Simulation summary

Li2O6PV [Pna21, #33] by r²SCAN => Frohlich coupling strength for holes 6.73, averaged LO-phonon energy E_LO 77 meV